{"formula": "Al6As4O15", "sg": "P-1", "xc": "DFT-r2SCAN", "total moment μ_tot [μB per formula unit]": 0.00}
{"formula": "RbMo2SbO8", "sg": "C2/c", "xc": "r2SCAN+rVV10", "magnetic moment per formula unit [μB]": 0.00}
{"formula": "Cs2CoO2", "sg": "C2/c", "xc": "DFT-r2SCAN", "net moment [μB/formula unit]": 0.00}
{"formula": "Ni3Ga2Ge", "sg": "P63/mmc", "xc": "DFT-r2SCAN", "total spin moment per formula unit [μB]": 0.00}
{"formula": "NaGaTeO5", "sg": "P-1", "xc": "DFT-r2SCAN", "net magnetic moment [μB per formula unit]": 0.00}
{"formula": "barium monoferrite (BaFe2S4)", "sg": "I4/m", "xc": "DFT-PBEsol", "total magnetic moment per formula unit [μB]": 0.00}
{"formula": "LiFeO2 (lithium iron(III) oxide)", "sg": "Cmc21", "xc": "DFT-HSE06", "magnetic moment [μB/formula unit]": 5.0}
{"formula": "CeNi2Ge2", "sg": "I4/mmm", "xc": "v2-sregTM", "remark": "other calculations of this phase find no net moment", "total magnetic moment [μB per formula unit]": 0.56}
{"formula": "LiBaVO4", "sg": "Cc", "xc": "r2SCAN+rVV10", "total moment μ_tot [μB per formula unit]": 0.00}
{"formula": "Li9Al3B16", "sg": "R-3m", "xc": "DFT-r2SCAN", "net moment [μB/formula unit]": 0.00}
{"formula": "TaSi15B8P8", "sg": "C2", "xc": "DFT-r2SCAN", "remark": "the magnetic order is undecided", "total magnetic moment per formula unit [μB]": 1.00}
{"formula": "LiAg3HfTe4", "sg": "P-43m", "xc": "r2SCAN+rVV10", "total magnetic moment per formula unit [μ_B]": 0.00}
{"formula": "EuSnNP", "sg": "P3m1", "xc": "DFT-r2SCAN", "remark": "another spin order may be lower", "total magnetic moment per formula unit [μ_B]": 6.47}
{"formula": "BaRhCoSb2", "sg": "I-4m2", "xc": "PBEsol+SOC", "remark": "another spin order may be lower", "net moment [μB/formula unit]": 1.52}
{"formula": "Sc4Ru3Cu4Zn7", "sg": "P4/mmm", "xc": "DFT-r2SCAN", "total spin moment per formula unit [μB]": 0.00}
{"formula": "ZnO (zinc oxide)", "xc": "DFT-PBEsol", "total moment μ_tot [μB per formula unit]": 0.00}
{"formula": "Sr2CrTaO6", "sg": "I4/m", "xc": "r2SCANh", "remark": "not the ground state", "magnetic moment [μB per formula unit]": 3.0}
{"formula": "Ho5Ni3Be", "sg": "C2/m", "xc": "DFT-r2SCAN", "remark": "4f moments left out", "magnetic moment [μB per formula unit]": 0.00}
{"formula": "VPtS4", "sg": "P2/m", "xc": "PBE+D3(BJ)", "remark": "another spin order may be lower", "net magnetic moment [μB per formula unit]": 1.09}
{"formula": "orthorhombic Fe7C3", "sg": "Pnma", "xc": "BEEF-vdW", "magnetic moment [μB per formula unit]": 12.96}
{"formula": "LaNi2Al2", "sg": "I4/mmm", "xc": "DFT-r2SCAN", "total moment μ_tot [μB per formula unit]": 0.00}
{"formula": "Co3NiAlSi3", "sg": "R3", "xc": "DFT-r2SCAN", "total magnetic moment per formula unit [μ_B]": 0.00}
{"formula": "K4LiCu3F12", "sg": "Im-3m", "xc": "DFT-r2SCAN", "net magnetic moment [μB per formula unit]": 0.00}
{"formula": "NaZn2AlS4", "sg": "I-4", "xc": "DFT-r2SCAN", "magnetic moment [μB per formula unit]": 0.00}